{"compound": "Zn5Li4Si3", "space_group": "No. 25", "method": "r²SCAN+rVV10", "mass per unit volume [g/cm^3]": 4.18, "energy of cohesion [eV/atom]": 2.55, "DOS at the Fermi level [per eV per atom]": 0.238}
{"compound": "BeLiRbF4", "space_group": "No. 159", "method": "DFT (r2SCAN)", "mass per unit volume [g/cm^3]": 2.93, "ΔE vs. competing phases [meV/atom]": -5, "energy of cohesion [eV/atom]": 4.71}
{"compound": "YMnCo4", "space_group": "Cmmm", "method": "DFT (r2SCAN)", "mass per unit volume [g/cm^3]": 7.18, "energy of cohesion [eV/atom]": 4.49, "DOS at the Fermi level [per eV per atom]": 0.66}
{"compound": "SnHg2Cl6", "space_group": "No. 12", "method": "DFT (r2SCAN)", "mass per unit volume [g/cm^3]": 4.89, "ΔE vs. competing phases [meV/atom]": 46, "energy of cohesion [eV/atom]": 2.22}